Computed values

[r2SCAN+rVV10 shifted to the HSE06 gap] Na2TlAsCl6 (R3): RI at 589 nm (polarization ⊥ c) = 2.06, n (E ∥ c, λ = 589 nm) = 2.07
[r2SCAN shifted to the HSE06 gap] Cs2Nb4O11 (Imma): refractive index along the a axis at 589 nm = 2.16, n_b(589 nm) = 2.04, n (E ∥ c, λ = 589 nm) = 2.10
[r2SCAN shifted to the HSE06 gap + SOC] KTl2PaS4 (P2/m): refractive index (589 nm, nearly ⊥ bc plane) = 2.60, n_b(589 nm) = 2.79, principal refractive index at 589 nm (axis inclined 7° to c) = 3.10
[r2SCAN+rVV10 shifted to the HSE06 gap] TlCu2TcCl8 (P-1): principal refractive index at 589 nm (14° from b) = 2.16, principal refractive index at 589 nm (axis inclined 36° to c) = 2.35, n(589 nm) at 17° from the a axis = 2.61